Computed values

crystal, space group, method, result
BiCoRhO₆, No. 149, DFT-r2SCAN, average on-site plus induced spin moment μs per Rh 1.47 μB
EuPd₂Ge, No. 62, r2SCAN+U, average on-site plus induced spin moment μs per Eu 7.12 μB
ScTi₂Pd₂In₃, No. 38, DFT-r2SCAN, average on-site plus induced spin moment μs per Ti 0.82 μB
FeTiRuO₆, No. 163, DFT-r2SCAN, average on-site plus induced spin moment μs per Fe 4.59 μB; average on-site plus induced spin moment μs per Ru 2.59 μB